Task: estimate the r²SCAN+SOC result for hole carriers in Ga4SiO8 (C2/m, No. 12) (remark: The holes are so heavy that they may hop rather than move in bands, which the calculation assumes).
Answer: Seebeck coefficient at 300 K (doping 1e+18 per cm³) 720 μV/K, Seebeck coefficient at 300 K (doping 1e+19 per cm³) 522 μV/K, Seebeck coefficient at 300 K (doping 1e+20 per cm³) 324 μV/K and Seebeck coefficient at 300 K (doping 1e+21 per cm³) 128 μV/K

Task: estimate the HSE06+SOC result for conduction-band electrons in cubic thallium iodide.
Answer: Seebeck coefficient at 300 K (doping 1e+18 per cm³) -322 μV/K, Seebeck coefficient at 300 K (doping 1e+19 per cm³) -142 μV/K and Seebeck coefficient at 300 K (doping 1e+20 per cm³) -39 μV/K

Task: estimate the r²SCAN+SOC result for holes in 1T-HfS2 (P-3m1) (remark: The undoped crystal's own electrons and holes change the coefficient by 10 μV/K or more up to 10¹⁸ per cm³ at 900 K, and the second set's often at heavier doping and lower temperature too. Those values hang on the gap, and on giving electrons and holes the same relaxation time. r2SCAN usually makes a gap too narrow. HSE06 gives these bands a gap of 1.84 eV).
Answer: Seebeck coefficient at 300 K (doping 1e+18 per cm³) 581 μV/K, Seebeck coefficient at 300 K (doping 1e+19 per cm³) 382 μV/K, Seebeck coefficient at 300 K (doping 1e+20 per cm³) 185 μV/K and Seebeck coefficient at 300 K (doping 1e+21 per cm³) 47 μV/K

Q: What does r²SCAN+SOC give for hole carriers in Lu2BaO4 (Pnma, No. 62)?
A: The Seebeck coefficient at 300 K (doping 1e+18 per cm³) is 662 μV/K, the Seebeck coefficient at 300 K (doping 1e+19 per cm³) is 465 μV/K, the Seebeck coefficient at 300 K (doping 1e+20 per cm³) is 274 μV/K and the Seebeck coefficient at 300 K (doping 1e+21 per cm³) is 108 μV/K.

Q: What does r²SCAN+SOC give for hole carriers in 6H-perovskite CaBa3Sb2O9 (remark: The holes are so heavy that they may hop rather than move in bands, which the calculation assumes)?
A: The Seebeck coefficient at 300 K (doping 1e+18 per cm³) is 740 μV/K, the Seebeck coefficient at 300 K (doping 1e+19 per cm³) is 542 μV/K, the Seebeck coefficient at 300 K (doping 1e+20 per cm³) is 347 μV/K and the Seebeck coefficient at 300 K (doping 1e+21 per cm³) is 162 μV/K.

Task: estimate the HSE06+SOC result for hole carriers in Cu2Bi2O2TeSe (P4mm, No. 99).
Answer: Seebeck coefficient at 300 K (doping 1e+18 per cm³) 556 μV/K, Seebeck coefficient at 300 K (doping 1e+19 per cm³) 420 μV/K, Seebeck coefficient at 300 K (doping 1e+20 per cm³) 222 μV/K and Seebeck coefficient at 300 K (doping 1e+21 per cm³) 54 μV/K

Q: What does r²SCAN+SOC give for conduction-band electrons in β-mercuric chromate?
A: The Seebeck coefficient at 300 K (doping 1e+18 per cm³) is -601 μV/K, the Seebeck coefficient at 300 K (doping 1e+19 per cm³) is -403 μV/K, the Seebeck coefficient at 300 K (doping 1e+20 per cm³) is -210 μV/K and the Seebeck coefficient at 300 K (doping 1e+21 per cm³) is -62 μV/K.

Task: estimate the r²SCAN+SOC result for hole carriers in tetragonal germanium dioxide.
Answer: Seebeck coefficient at 300 K (doping 1e+18 per cm³) 532 μV/K, Seebeck coefficient at 300 K (doping 1e+19 per cm³) 336 μV/K, Seebeck coefficient at 300 K (doping 1e+20 per cm³) 155 μV/K and Seebeck coefficient at 300 K (doping 1e+21 per cm³) 46 μV/K

Task: estimate the HSE06+SOC result for conduction-band electrons in CaAlO4B (Ccc2, No. 37).
Answer: Seebeck coefficient at 300 K (doping 1e+18 per cm³) -410 μV/K, Seebeck coefficient at 300 K (doping 1e+19 per cm³) -219 μV/K and Seebeck coefficient at 300 K (doping 1e+20 per cm³) -71 μV/K

Task: estimate the r²SCAN+SOC result for hole carriers in Sc2SeS2 (Immm, No. 71).
Answer: Seebeck coefficient at 300 K (doping 1e+18 per cm³) 432 μV/K, Seebeck coefficient at 300 K (doping 1e+19 per cm³) 252 μV/K, Seebeck coefficient at 300 K (doping 1e+20 per cm³) 141 μV/K and Seebeck coefficient at 300 K (doping 1e+21 per cm³) 55 μV/K

Task: estimate the r²SCAN+SOC result for conduction-band electrons in Ga3Pb3Ge2SbO14 (P321, No. 150).
Answer: Seebeck coefficient at 300 K (doping 1e+18 per cm³) -419 μV/K, Seebeck coefficient at 300 K (doping 1e+19 per cm³) -227 μV/K and Seebeck coefficient at 300 K (doping 1e+20 per cm³) -76 μV/K

Task: estimate the r²SCAN+SOC result for conduction-band electrons in InZn2AsO6 (C2/c, No. 15).
Answer: Seebeck coefficient at 300 K (doping 1e+18 per cm³) -310 μV/K, Seebeck coefficient at 300 K (doping 1e+19 per cm³) -134 μV/K and Seebeck coefficient at 300 K (doping 1e+20 per cm³) -36 μV/K

Q: What does r²SCAN+SOC give for electrons in Ba2GeO2S2 (P21/m)?
A: The Seebeck coefficient at 300 K (doping 1e+18 per cm³) is -446 μV/K, the Seebeck coefficient at 300 K (doping 1e+19 per cm³) is -253 μV/K, the Seebeck coefficient at 300 K (doping 1e+20 per cm³) is -93 μV/K and the Seebeck coefficient at 300 K (doping 1e+21 per cm³) is -34 μV/K.

Task: estimate the r²SCAN+SOC result for hole carriers in BiLuO4 (P21/c, No. 14) (remark: The undoped crystal's own electrons and holes change the coefficient by 10 μV/K or more up to 10¹⁹ per cm³ at 900 K, and the second set's often at heavier doping and lower temperature too. Those values, of which some even have their sign reversed, hang on the gap, and on giving electrons and holes the same relaxation time. r2SCAN usually makes a gap too narrow. HSE06 gives these bands a gap of 2.15 eV; The holes are so heavy that they may hop rather than move in bands, which the calculation assumes).
Answer: Seebeck coefficient at 300 K (doping 1e+18 per cm³) 719 μV/K, Seebeck coefficient at 300 K (doping 1e+19 per cm³) 521 μV/K, Seebeck coefficient at 300 K (doping 1e+20 per cm³) 323 μV/K and Seebeck coefficient at 300 K (doping 1e+21 per cm³) 139 μV/K

Task: estimate the HSE06+SOC result for hole carriers in AlLiB14 (Imma, No. 74).
Answer: Seebeck coefficient at 300 K (doping 1e+18 per cm³) 485 μV/K, Seebeck coefficient at 300 K (doping 1e+19 per cm³) 296 μV/K, Seebeck coefficient at 300 K (doping 1e+20 per cm³) 159 μV/K and Seebeck coefficient at 300 K (doping 1e+21 per cm³) 69 μV/K

Q: What does r²SCAN+SOC give for holes in Hf2TiNi4Sb4 (I-42m) (remark: The undoped crystal's own electrons and holes change the coefficient by 10 μV/K or more up to 10¹⁸ per cm³ at 600 K and up to 10¹⁹ at 900 K, and the second set's often at heavier doping and lower temperature too. Those values hang on the gap, and on giving electrons and holes the same relaxation time. HSE06 gives these bands a gap of 0.73 eV)?
A: The Seebeck coefficient at 300 K (doping 1e+18 per cm³) is 546 μV/K, the Seebeck coefficient at 300 K (doping 1e+19 per cm³) is 348 μV/K, the Seebeck coefficient at 300 K (doping 1e+20 per cm³) is 156 μV/K and the Seebeck coefficient at 300 K (doping 1e+21 per cm³) is 72 μV/K.

Q: What does HSE06+SOC give for conduction-band electrons in Mo3CsS3 (P63/m, No. 176)?
A: The Seebeck coefficient at 300 K (doping 1e+18 per cm³) is -1 μV/K and the Seebeck coefficient at 300 K (doping 1e+19 per cm³) is -3 μV/K.

Q: What does HSE06+SOC give for hole carriers in GeSi7O16 (P3121, No. 152) (remark: The holes are so heavy that they may hop rather than move in bands, which the calculation assumes)?
A: The Seebeck coefficient at 300 K (doping 1e+18 per cm³) is 745 μV/K, the Seebeck coefficient at 300 K (doping 1e+19 per cm³) is 547 μV/K, the Seebeck coefficient at 300 K (doping 1e+20 per cm³) is 350 μV/K and the Seebeck coefficient at 300 K (doping 1e+21 per cm³) is 166 μV/K.

Q: What does r²SCAN+SOC give for conduction-band electrons in BiSrO3 (C2/m, No. 12) (remark: The undoped crystal's own electrons and holes change the coefficient by 10 μV/K or more up to 10¹⁸ per cm³ at 600 K and up to 10¹⁹ at 900 K, and the second set's often at heavier doping and lower temperature too. Those values hang on the gap, and on giving electrons and holes the same relaxation time. r2SCAN usually makes a gap too narrow. HSE06 gives these bands a gap of 0.97 eV)?
A: The Seebeck coefficient at 300 K (doping 1e+18 per cm³) is -376 μV/K, the Seebeck coefficient at 300 K (doping 1e+19 per cm³) is -191 μV/K, the Seebeck coefficient at 300 K (doping 1e+20 per cm³) is -77 μV/K and the Seebeck coefficient at 300 K (doping 1e+21 per cm³) is -32 μV/K.

Q: What does HSE06+SOC give for hole carriers in AlTl2F5 (Cmcm, No. 63)?
A: The Seebeck coefficient at 300 K (doping 1e+18 per cm³) is 530 μV/K, the Seebeck coefficient at 300 K (doping 1e+19 per cm³) is 333 μV/K, the Seebeck coefficient at 300 K (doping 1e+20 per cm³) is 153 μV/K and the Seebeck coefficient at 300 K (doping 1e+21 per cm³) is 45 μV/K.

Q: What does r²SCAN+SOC give for conduction-band electrons in V2TiSrO8 (C2/m, No. 12)?
A: The Seebeck coefficient at 300 K (doping 1e+18 per cm³) is -561 μV/K, the Seebeck coefficient at 300 K (doping 1e+19 per cm³) is -364 μV/K, the Seebeck coefficient at 300 K (doping 1e+20 per cm³) is -179 μV/K and the Seebeck coefficient at 300 K (doping 1e+21 per cm³) is -37 μV/K.

Task: estimate the HSE06+SOC result for conduction-band electrons in RbAuBr4 (rubidium tetrabromoaurate) (P21/c, No. 14).
Answer: Seebeck coefficient at 300 K (doping 1e+18 per cm³) -709 μV/K, Seebeck coefficient at 300 K (doping 1e+19 per cm³) -510 μV/K, Seebeck coefficient at 300 K (doping 1e+20 per cm³) -312 μV/K and Seebeck coefficient at 300 K (doping 1e+21 per cm³) -108 μV/K

Q: What does r²SCAN+SOC give for hole carriers in WZrSrO6 (P-31c, No. 163)?
A: The Seebeck coefficient at 300 K (doping 1e+18 per cm³) is 712 μV/K, the Seebeck coefficient at 300 K (doping 1e+19 per cm³) is 514 μV/K, the Seebeck coefficient at 300 K (doping 1e+20 per cm³) is 317 μV/K and the Seebeck coefficient at 300 K (doping 1e+21 per cm³) is 130 μV/K.

Task: estimate the HSE06+SOC result for conduction-band electrons in ScGeF7 (P21/m, No. 11).
Answer: Seebeck coefficient at 300 K (doping 1e+18 per cm³) -627 μV/K, Seebeck coefficient at 300 K (doping 1e+19 per cm³) -429 μV/K, Seebeck coefficient at 300 K (doping 1e+20 per cm³) -233 μV/K and Seebeck coefficient at 300 K (doping 1e+21 per cm³) -58 μV/K

Task: estimate the r²SCAN+SOC result for electrons in BiMgO3 (P21/c).
Answer: Seebeck coefficient at 300 K (doping 1e+18 per cm³) -510 μV/K, Seebeck coefficient at 300 K (doping 1e+19 per cm³) -316 μV/K, Seebeck coefficient at 300 K (doping 1e+20 per cm³) -152 μV/K and Seebeck coefficient at 300 K (doping 1e+21 per cm³) -86 μV/K

Task: estimate the HSE06+SOC result for hole carriers in WCu2O4 (P-1, No. 2) (remark: The holes are so heavy that they may hop rather than move in bands, which the calculation assumes).
Answer: Seebeck coefficient at 300 K (doping 1e+18 per cm³) 729 μV/K, Seebeck coefficient at 300 K (doping 1e+19 per cm³) 531 μV/K, Seebeck coefficient at 300 K (doping 1e+20 per cm³) 332 μV/K and Seebeck coefficient at 300 K (doping 1e+21 per cm³) 130 μV/K

Q: What does HSE06+SOC give for electrons in half-Heusler TiCoSb (F-43m)?
A: The Seebeck coefficient at 300 K (doping 1e+18 per cm³) is -643 μV/K, the Seebeck coefficient at 300 K (doping 1e+19 per cm³) is -445 μV/K, the Seebeck coefficient at 300 K (doping 1e+20 per cm³) is -250 μV/K and the Seebeck coefficient at 300 K (doping 1e+21 per cm³) is -89 μV/K.

Q: What does r²SCAN+SOC give for conduction-band electrons in tetragonal niobium oxyphosphate?
A: The Seebeck coefficient at 300 K (doping 1e+18 per cm³) is -701 μV/K, the Seebeck coefficient at 300 K (doping 1e+19 per cm³) is -503 μV/K, the Seebeck coefficient at 300 K (doping 1e+20 per cm³) is -308 μV/K and the Seebeck coefficient at 300 K (doping 1e+21 per cm³) is -139 μV/K.

Task: estimate the HSE06+SOC result for conduction-band electrons in CaLiN (Pnma, No. 62).
Answer: Seebeck coefficient at 300 K (doping 1e+18 per cm³) -342 μV/K, Seebeck coefficient at 300 K (doping 1e+19 per cm³) -159 μV/K and Seebeck coefficient at 300 K (doping 1e+20 per cm³) -44 μV/K

Q: What does r²SCAN+SOC give for conduction-band electrons in Cu9SbAs2S12 (I-42m, No. 121) (remark: The undoped crystal's own electrons and holes change the coefficient by 10 μV/K or more up to 10²⁰ per cm³ at 300 K, up to 10²⁰ at 600 K and up to 10²¹ at 900 K, and the second set's often at heavier doping and lower temperature too. Those values, of which some even have their sign reversed, hang on the overlap, and on giving electrons and holes the same relaxation time. r2SCAN can close a real gap. HSE06 gives these bands a gap of 0.62 eV)?
A: The Seebeck coefficient at 300 K (doping 1e+18 per cm³) is 34 μV/K, the Seebeck coefficient at 300 K (doping 1e+19 per cm³) is 27 μV/K, the Seebeck coefficient at 300 K (doping 1e+20 per cm³) is -41 μV/K and the Seebeck coefficient at 300 K (doping 1e+21 per cm³) is -33 μV/K.

Task: estimate the HSE06+SOC result for hole carriers in Ag2As3 (C2/m, No. 12).
Answer: Seebeck coefficient at 300 K (doping 1e+18 per cm³) 587 μV/K, Seebeck coefficient at 300 K (doping 1e+19 per cm³) 390 μV/K, Seebeck coefficient at 300 K (doping 1e+20 per cm³) 197 μV/K and Seebeck coefficient at 300 K (doping 1e+21 per cm³) 53 μV/K

Q: What does r²SCAN+SOC give for electrons in Ba3Al4O9 (P-1)?
A: The Seebeck coefficient at 300 K (doping 1e+18 per cm³) is -393 μV/K, the Seebeck coefficient at 300 K (doping 1e+19 per cm³) is -204 μV/K and the Seebeck coefficient at 300 K (doping 1e+20 per cm³) is -64 μV/K.